DFT results

formula; symmetry; case; method; remark; result; expt.
BaSrCaWO6; P-1; -; r2SCAN; -; crystallographic density Dx 6.29 g cm⁻³; -
Co2CdIn5; Cccm; -; r2SCAN; -; "crystallographic density Dx 7.91 g cm⁻³; energy relative to the most stable decomposition products 95 meV atom⁻¹; cohesion energy 2.74 eV per atom"; -
LaCuTe2; Pnma; -; r²SCAN+rVV10; -; "crystallographic density Dx 6.08 g cm⁻³; energy relative to the most stable decomposition products 120 meV atom⁻¹; cohesion energy 4.43 eV per atom"; -
Sb12Te49Se39 glass; -; -; r²SCAN+rVV10; a learned potential made the glass; mass density ρm 5.38 g cm⁻³; -
Cu2HgSnTe4; I-42m; -; r²SCAN+rVV10; -; "crystallographic density Dx 6.68 g cm⁻³; energy relative to the most stable decomposition products 2 meV atom⁻¹; cohesion energy 2.98 eV per atom"; density = 6.66 g/cm³ (tetragonal, directly measured density)
Co2H; P-3m1; -; r2SCAN; -; "crystallographic density Dx 8.51 g cm⁻³; cohesion energy 3.87 eV per atom; electronic DOS g(EF) 0.55 per eV per atom"; -
Sc4TiGa5; P4/mmm; -; r2SCAN; elastically unstable; crystallographic density Dx 5.29 g cm⁻³; -
Fe71B24Si5 glass; -; -; r2SCAN; a learned potential made the glass; "dens. 7.085 g cm⁻³; mean coordination number 12; mean nearest-neighbour bond distance 2.437 angstrom; formation energy E_f -0.026 eV per atom"; -
Cd3Zn4S3Se4; R3m; -; r2SCAN; -; "crystallographic density Dx 6.167 g cm⁻³; mean nearest-neighbor separation 2.652 angstrom; cell length a 3.792 angstrom; cell parameter along the c axis 65.58 angstrom; mean distance d_avg of the 6 nearest atoms from the Zn site 2.645 angstrom"; -
GaIr2O6; P-421m; -; r2SCAN; -; "crystallographic density Dx 9.76 g cm⁻³; energy relative to the most stable decomposition products -3 meV atom⁻¹; cohesion energy 5.01 eV per atom; electronic DOS g(EF) 0.33 per eV per atom"; -
Mg3Sb2As4; P-3m1; -; r²SCAN+rVV10; -; "crystallographic density Dx 4.87 g cm⁻³; energy relative to the most stable decomposition products 42 meV atom⁻¹; cohesion energy 2.99 eV per atom; electronic DOS g(EF) 0.11 per eV per atom"; -
amorphous In45Sn37Ga18 oxide; -; -; r²SCAN+rVV10; a learned potential made the glass; "dens. 6.486 g cm⁻³; Young's modulus of elasticity 115.997 GPa; ⟨CN_cation⟩ 5.518; mean nearest-neighbour bond distance 2.080 angstrom; formation energy E_f -1.802 eV per atom"; -
Ce2CuAgO2S2; P-4m2; 1 + 1 superlattice; PBEsol; -; "crystallographic density Dx 7.005 g cm⁻³; mean nearest-neighbor separation 2.422 angstrom; cell length a 3.879 angstrom; cell parameter along the c axis 8.631 angstrom; average distance between Cu and its 4 nearest neighbours 2.532 angstrom; average distance between Ag and its 4 nearest neighbours 2.532 angstrom"; -
Ti2NbSn; P42/mmc; -; r2SCAN; -; "crystallographic density Dx 6.97 g cm⁻³; energy relative to the most stable decomposition products 79 meV atom⁻¹; cohesion energy 5.04 eV per atom; electronic DOS g(EF) 1.15 per eV per atom"; -
LuWB4; Pbam; -; r2SCAN; -; "crystallographic density Dx 10.85 g cm⁻³; energy relative to the most stable decomposition products -43 meV atom⁻¹; cohesion energy 6.81 eV per atom"; -
Ti3IrPtIn3; P-6; -; r2SCAN; -; crystallographic density Dx 10.2 g cm⁻³; -
BaNi7Sn12; Im-3; -; r2SCAN; -; "crystallographic density Dx 7.51 g cm⁻³; energy relative to the most stable decomposition products 202 meV atom⁻¹; cohesion energy 3.74 eV per atom; electronic DOS g(EF) 0.47 per eV per atom"; -
ThGe2 (thorium digermanide); Cmmm; -; PBEsol; -; "crystallographic density Dx 9.20 g cm⁻³; energy relative to the most stable decomposition products -22 meV atom⁻¹; electronic DOS g(EF) 0.36 per eV per atom"; ThGe2 (ZrSi2 type, Cmcm): density = 8.66 g/cm³ (X-ray)
BaPt2Au3; P6/mmm; -; r2SCAN; -; "crystallographic density Dx 14.73 g cm⁻³; energy relative to the most stable decomposition products 62 meV atom⁻¹; cohesion energy 4.41 eV per atom; electronic DOS g(EF) 0.39 per eV per atom"; -
LaPtZn2Ge; Imm2; -; r2SCAN; -; crystallographic density Dx 9.25 g cm⁻³; -
Pt2TiAl; P63/mmc; -; r2SCAN; -; "crystallographic density Dx 12.15 g cm⁻³; energy relative to the most stable decomposition products -3 meV atom⁻¹; cohesion energy 5.97 eV per atom; electronic DOS g(EF) 0.51 per eV per atom"; -
zincblende gallium phosphide; -; -; r2SCAN; -; "crystallographic density Dx 4.13 g cm⁻³; energy relative to the most stable decomposition products -459 meV atom⁻¹; cohesion energy 3.64 eV per atom"; density = 4.138 g/cm³ (zinc blende), cohesive energy = 3.65 eV per atom (zincblende)
Ba2PdAg3In4; P-4m2; -; r2SCAN; -; crystallographic density Dx 7.28 g cm⁻³; -
Rh2RuTe6; Pnma; -; r²SCAN+rVV10; -; "crystallographic density Dx 8.33 g cm⁻³; energy relative to the most stable decomposition products 12 meV atom⁻¹; cohesion energy 4.15 eV per atom; electronic DOS g(EF) 0.32 per eV per atom"; -
InAlGa2AsSb3; Pm; -; r2SCAN; -; "crystallographic density Dx 5.175 g cm⁻³; mean nearest-neighbor separation 2.592 angstrom; cell length a 7.516 angstrom; b lattice parameter 4.335 angstrom; cell parameter along the c axis 7.538 angstrom; angle β between the conventional lattice vectors a and c 109.5 deg"; -
66ZnO-17HfO2-17SnO2 glass (mol%); -; -; r²SCAN+rVV10; a learned potential made the glass; mass density ρm 6.80 g cm⁻³; -
Cu2ZnSnS4 (CZTS); Pmn21; -; r2SCAN; -; "crystallographic density Dx 4.60 g cm⁻³; energy relative to the most stable decomposition products 11 meV atom⁻¹; cohesion energy 3.59 eV per atom"; Cu2ZnSnS4 (kesterite, I-4): density = 4.6 g/cm³ (X-ray density from cell and atomic weights, approximate)
NiPd2; Immm; -; r2SCAN; -; crystallographic density Dx 10.99 g cm⁻³; -
Ca2AuSb; Fm-3m; -; r2SCAN; -; "crystallographic density Dx 6.279 g cm⁻³; mean nearest-neighbor separation 3.248 angstrom; cell length a 7.500 angstrom; mean distance d_avg of the 8 nearest atoms from the Sb site 3.248 angstrom"; -
Ag2HfTe3; C2/m; -; r2SCAN; -; "crystallographic density Dx 7.59 g cm⁻³; energy relative to the most stable decomposition products 20 meV atom⁻¹; cohesion energy 3.68 eV per atom"; -
Ag12RhWO8(PO4)2; F23; -; r2SCAN; -; "crystallographic density Dx 6.92 g cm⁻³; cohesion energy 4.04 eV per atom"; -
Ag2ZnSnTe4; I-4; -; r²SCAN+rVV10; -; "crystallographic density Dx 5.98 g cm⁻³; energy relative to the most stable decomposition products 18 meV atom⁻¹; cohesion energy 2.92 eV per atom"; -